According to r²SCAN, Gd<sub>2</sub>Co<sub>17</sub> (space group R-3m) has a net spin moment of 0.75 Bohr magnetons per atom. Experiment gives it a saturation moment per atom of 0.721 μB (Th2Zn17 type, 4.2 K).

According to r²SCAN, Sr<sub>10</sub>O(AsO<sub>4</sub>)<sub>6</sub> (space group P-6) has a net spin moment of 0.00 Bohr magnetons per atom.

According to r²SCAN, MgIr<sub>3</sub>(SO<sub>4</sub>)<sub>6</sub> (space group R3) has a net spin moment of 0.03 Bohr magnetons per atom.

At the r2SCAN+rVV10 level, RbPdNp2Se4 (space group Cmcm) shows a net spin moment of 0.90 Bohr magnetons per atom.

At the r²SCAN level, Al<sub>4</sub>Ge<sub>3</sub> (space group R-3m) shows a net spin moment of 0.00 Bohr magnetons per atom.

According to r2SCAN+rVV10, Cs<sub>2</sub>FeMoS<sub>4</sub> (space group Fddd) has a net spin moment of 0.25 Bohr magnetons per atom.

At the GGA-PBEsol level, YCo5 (space group P6/mmm) shows a net spin moment of 1.14 Bohr magnetons per atom. As measured, it has a saturation moment per atom of 1.38 μB (average per Co atom).

According to r²SCAN, KCo<sub>2</sub>Te<sub>2</sub> (space group Cmmm) has a net spin moment of 0.00 Bohr magnetons per atom.

According to rVV10, HfV<sub>2</sub>SnS<sub>8</sub> (space group P2/m) has a net spin moment of 0.15 Bohr magnetons per atom.

According to r²SCAN, Ti<sub>2</sub>Cr<sub>3</sub>Mn (space group R-3m) has a net spin moment of 0.00 Bohr magnetons per atom.

At the SCAN level, ferberite (iron tungstate) (space group P2/c) (+2.25% biaxial strain in the (001) plane) shows a net spin moment of 0.67 Bohr magnetons per atom.

At the r²SCAN level, YMnS3 (space group Pnma) shows a net spin moment of 0.80 Bohr magnetons per atom.

At the r2SCAN+U level, Li2MnFe(BO3)2 (space group Cc) shows a net spin moment of 0.00 Bohr magnetons per atom.

According to r²SCAN, NbCo<sub>6</sub>Ga<sub>5</sub> (space group Cmmm) has a net spin moment of 0.00 Bohr magnetons per atom.

At the r2SCAN+U level, Cs<sub>3</sub>MoO<sub>4</sub> (space group P-1) (remark: the magnetic order is undecided) shows a net spin moment of 0.12 Bohr magnetons per atom.

At the r²SCAN level, Cr<sub>2</sub>CoGa (space group Pmma) (remark: the magnetic order is undecided) shows a net spin moment of 0.00 Bohr magnetons per atom.

At the r²SCAN level, Y<sub>4</sub>Co<sub>2</sub>InGe<sub>4</sub> (space group C2/m) shows a net spin moment of 0.00 Bohr magnetons per atom.

According to LDA, Sr<sub>10</sub>Mg<sub>21</sub>Ge<sub>15</sub> (space group I4/m) has a net spin moment of 0.00 Bohr magnetons per atom.

At the optB86b-vdW level, Ba<sub>16</sub>CuZn<sub>3</sub>Ga<sub>4</sub>N<sub>16</sub> (space group Imm2) shows a net spin moment of 0.00 Bohr magnetons per atom.

According to r2SCAN+U, SrV<sub>13</sub>O<sub>18</sub> (space group P1) has a net spin moment of 0.00 Bohr magnetons per atom.

According to r²SCAN, Cu<sub>2</sub>MgO<sub>4</sub> (space group Pca2<sub>1</sub>) has a net spin moment of 0.00 Bohr magnetons per atom.

According to r²SCAN, Y<sub>15</sub>ThO<sub>24</sub> (space group R-3) (remark: the magnetic order is undecided) has a net spin moment of 0.03 Bohr magnetons per atom.

At the r²SCAN level, RbMoF<sub>4</sub> (space group P2<sub>1</sub>/c) shows a net spin moment of 0.00 Bohr magnetons per atom.

At the r²SCAN level, Ti5KSe8 (space group C2/m) shows a net spin moment of 0.00 Bohr magnetons per atom.

At the r2SCAN+rVV10 level, Li<sub>2</sub>Ag<sub>8</sub>Pb<sub>5</sub>Mg<sub>5</sub>S<sub>20</sub> (space group C2) shows a net spin moment of 0.00 Bohr magnetons per atom.

According to r²SCAN, BaCoIn<sub>3</sub> (space group Pm-3m) has a net spin moment of 0.00 Bohr magnetons per atom.

At the r2SCAN+rVV10 level, MnSc<sub>2</sub>HfSe<sub>6</sub> (space group R3) shows a net spin moment of 0.00 Bohr magnetons per atom.

According to r2SCAN+U, CaMg14VO16 (space group P4/mmm) has a net spin moment of 0.00 Bohr magnetons per atom.

According to r2SCAN+rVV10, La<sub>3</sub>YSb<sub>2</sub> (space group Immm) has a net spin moment of 0.39 Bohr magnetons per atom.

According to r2SCAN+U, Ca<sub>2</sub>NiVO<sub>6</sub> (space group P2<sub>1</sub>/m) has a net spin moment of 0.10 Bohr magnetons per atom.

At the r²SCAN level, BeWN<sub>2</sub> (space group P6<sub>3</sub>mc) shows a net spin moment of 0.00 Bohr magnetons per atom.

According to r2SCAN+U, Fe<sub>5</sub>V(PO<sub>4</sub>)<sub>6</sub> (space group P1) has a net spin moment of 0.14 Bohr magnetons per atom.